Simulation summary

We ran DFT (LDA) on Ba2SrAs2 (P-3m1, no. 164) (+0.75% biaxial strain in the (0001) plane) and found that its calculated smallest direct gap is 0.427 eV. When Ac2HfN2S2 (I4/mmm, no. 139) (+3% uniaxial strain along [001]) is calculated with DD-r2SCANH, the calculated smallest direct gap is 2.163 eV. When NaAg2PS4 (I-42m, no. 121) is calculated with optB88-vdW, the calculated smallest direct gap is 1.815 eV. When Cd2HgZn2Se5 (R3m, no. 160) is calculated with DFT-HSE06, the calculated smallest direct gap is 1.048 eV and the hole mass (harmonic mean over directions) is 0.290 m_e.